Au₂GaAlSe₄ (space group I4̄, tetragonal) was studied in r2SCAN+rVV10, where its ΔE_hull equals 112 meV atom⁻¹, its atomization energy per atom equals 3.59 eV/atom, its D_calc equals 6.97 g cm⁻³ and its heat of formation with spin-orbit effects included equals -0.425 eV/atom.
Tl3Cd2Cl7 (space group Pbam) was studied in r2SCAN+rVV10, where its ΔE_hull equals 41 meV atom⁻¹, its atomization energy per atom equals 2.89 eV/atom, its D_calc equals 5.40 g cm⁻³ and its heat of formation with spin-orbit effects included equals -1.265 eV/atom.
C₈H₁₈N₃S₃V (space group P2₁, monoclinic) was studied in r2SCAN+rVV10, where its ΔE_hull equals 168 meV atom⁻¹, its atomization energy per atom equals 4.18 eV/atom and its D_calc equals 1.62 g cm⁻³.
Na₂BeGeCl₆ (space group R3, rhombohedral) was studied in r2SCAN+rVV10, where its ΔE_hull equals 44 meV atom⁻¹, its atomization energy per atom equals 3.43 eV/atom and its D_calc equals 2.32 g cm⁻³.
Within r2SCAN+U, SrCu(SO₄)₂ (space group P1̄, triclinic) is found to have a ΔE_hull of 38 meV atom⁻¹ and a D_calc of 4.03 g cm⁻³.
SrCrF₅ (space group C2/c, monoclinic) was studied in r2SCAN+U, where its ΔE_hull equals 25 meV atom⁻¹ and its D_calc equals 3.55 g cm⁻³.
Na₂ScSbSe₄ (space group P2/m, monoclinic) was studied in r2SCAN+rVV10, where its ΔE_hull equals 16 meV atom⁻¹, its atomization energy per atom equals 3.79 eV/atom, its D_calc equals 4.56 g cm⁻³ and its heat of formation with spin-orbit effects included equals -1.279 eV/atom.
Tl₂NiCl₅ (space group P4/mmm, tetragonal) was studied in r2SCAN+U+rVV10, where its ΔE_hull equals 153 meV atom⁻¹, its D_calc equals 4.99 g cm⁻³ and its heat of formation with spin-orbit effects included equals -0.863 eV/atom.
Within r2SCAN+U, CaVO₃ (space group P1̄, triclinic) is found to have a ΔE_hull of 65 meV atom⁻¹ and a D_calc of 3.88 g cm⁻³. When CaVO3 (perovskite type, Pnma) is measured, the density is 4.291 g/cm³ (X-ray cell volume).
Within r2SCAN+rVV10, CePuH₂I₄ (space group P6̄m2, hexagonal) is found to have a ΔE_hull of 2 meV atom⁻¹, an atomization energy per atom of 3.63 eV/atom and a D_calc of 6.53 g cm⁻³.
C₂₆H₁₉N₃O₆ (space group C2, monoclinic) was studied in r2SCAN+rVV10, where its ΔE_hull equals 211 meV atom⁻¹, its atomization energy per atom equals 5.33 eV/atom and its D_calc equals 1.46 g cm⁻³.
C₆H₄Cu₂N₄S₂ (space group P2₁/c, monoclinic) was studied in r2SCAN+rVV10, where its ΔE_hull equals 268 meV atom⁻¹, its atomization energy per atom equals 4.88 eV/atom and its D_calc equals 2.34 g cm⁻³.
Within r2SCAN meta-GGA, K₂CePuO₆ (space group Fm3̄m, cubic) is found to have a ΔE_hull of 54 meV atom⁻¹, an atomization energy per atom of 5.39 eV/atom, a D_calc of 5.85 g cm⁻³ and a heat of formation with spin-orbit effects included of -2.846 eV/atom.
Within r2SCAN meta-GGA, LiCdBO3 (space group P-1) is found to have a ΔE_hull of 0.0 meV atom⁻¹, an atomization energy per atom of 5.04 eV/atom and a D_calc of 4.50 g cm⁻³. As measured, LiCdBO3 (P-1) has a density of 4.5 g/cm³ (α, triclinic).
Within r2SCAN meta-GGA, Na₂Y₂B₂TeO₁₀ (space group P2₁/c, monoclinic) is found to have a ΔE_hull of 0.0 meV atom⁻¹, an atomization energy per atom of 5.79 eV/atom, a D_calc of 4.32 g cm⁻³ and a heat of formation with spin-orbit effects included of -2.642 eV/atom. In the lab, Na2Y2B2TeO10 (P21/c) shows a density of 4.339 g/cm³ (calculated from X-ray cell, X-ray diffraction).
Within r2SCAN meta-GGA, Al₂GeS (space group I4̄2d, tetragonal) is found to have a ΔE_hull of 41 meV atom⁻¹, an atomization energy per atom of 4.01 eV/atom and a D_calc of 3.01 g cm⁻³.
CsCuBrCl (space group Cmcm, orthorhombic) was studied in r2SCAN+rVV10, where its ΔE_hull equals 20 meV atom⁻¹, its atomization energy per atom equals 3.28 eV/atom and its D_calc equals 4.41 g cm⁻³.
TlCeZnSe₃ (space group Cmcm, orthorhombic) was studied in r2SCAN+rVV10, where its ΔE_hull equals 36 meV atom⁻¹, its atomization energy per atom equals 4.04 eV/atom, its D_calc equals 6.35 g cm⁻³ and its heat of formation with spin-orbit effects included equals -1.263 eV/atom.
C10H15N3O4 (space group Pc) was studied in r2SCAN+rVV10, where its ΔE_hull equals 239 meV atom⁻¹, its atomization energy per atom equals 4.59 eV/atom and its D_calc equals 1.44 g cm⁻³.
Within r2SCAN meta-GGA, Na₄Cu(P₃O₉)₂·4H₂O (space group P1̄, triclinic) is found to have a ΔE_hull of 25 meV atom⁻¹, an atomization energy per atom of 4.59 eV/atom and a D_calc of 2.62 g cm⁻³.
Within r2SCAN+rVV10, CdAl2I8 (space group C2/m) is found to have a ΔE_hull of 8 meV atom⁻¹, an atomization energy per atom of 2.59 eV/atom, a D_calc of 4.46 g cm⁻³ and a heat of formation with spin-orbit effects included of -0.715 eV/atom.
Within r2SCAN+rVV10, C8H8Br2 (space group P21/c) is found to have a ΔE_hull of 111 meV atom⁻¹, an atomization energy per atom of 4.68 eV/atom and a D_calc of 2.19 g cm⁻³.
CuMn(SeO₄)₂ (space group C2/m, monoclinic) was studied in r2SCAN+U, where its ΔE_hull equals 142 meV atom⁻¹ and its D_calc equals 4.35 g cm⁻³.
TlCuMnTe2 (space group I-4m2) was studied in r2SCAN+rVV10, where its ΔE_hull equals 0.0 meV atom⁻¹, its atomization energy per atom equals 3.36 eV/atom, its D_calc equals 7.33 g cm⁻³ and its heat of formation with spin-orbit effects included equals -0.337 eV/atom.
Within r2SCAN meta-GGA, Li₂Mg₃PuO₆ (space group C2/m, monoclinic) is found to have a ΔE_hull of 62 meV atom⁻¹, an atomization energy per atom of 5.20 eV/atom, a D_calc of 5.75 g cm⁻³ and a heat of formation with spin-orbit effects included of -2.830 eV/atom.
Within r2SCAN+rVV10, C₁₂H₈Cl₂FeO₄S₈ (space group P1̄, triclinic) is found to have a ΔE_hull of 231 meV atom⁻¹, an atomization energy per atom of 4.67 eV/atom and a D_calc of 2.04 g cm⁻³.
C₉H₁₂N₄O₂S (space group C2/m, monoclinic) was studied in r2SCAN+rVV10, where its ΔE_hull equals 173 meV atom⁻¹, its atomization energy per atom equals 4.70 eV/atom and its D_calc equals 1.49 g cm⁻³.
Within r2SCAN meta-GGA, titanium dioxide (space group Pnma, orthorhombic) is found to have a ΔE_hull of 67 meV atom⁻¹, an atomization energy per atom of 6.71 eV/atom and a D_calc of 2.69 g cm⁻³. As measured, TiO2 (rutile, P42/mnm) has a cohesive energy of 6.5805 eV per atom (0 K) and a density of 4.2 g/cm³.
KTl₂BiBr₆ (space group R3, rhombohedral) was studied in r2SCAN+rVV10, where its ΔE_hull equals 53 meV atom⁻¹, its atomization energy per atom equals 2.79 eV/atom, its D_calc equals 5.08 g cm⁻³ and its heat of formation with spin-orbit effects included equals -1.013 eV/atom.
Within r2SCAN meta-GGA, Cs₂Th(BO₃)₂ (space group R3̄m, rhombohedral) is found to have a ΔE_hull of 25 meV atom⁻¹, an atomization energy per atom of 6.22 eV/atom, a D_calc of 5.35 g cm⁻³ and a heat of formation with spin-orbit effects included of -2.887 eV/atom.
BaFe(AsO₄)₂ (space group C2/m, monoclinic) was studied in r2SCAN+U, where its ΔE_hull equals 65 meV atom⁻¹ and its D_calc equals 4.60 g cm⁻³.
NaTlCdCl₄ (space group P2₁/m, monoclinic) was studied in r2SCAN+rVV10, where its ΔE_hull equals 103 meV atom⁻¹, its atomization energy per atom equals 2.93 eV/atom, its D_calc equals 4.12 g cm⁻³ and its heat of formation with spin-orbit effects included equals -1.469 eV/atom.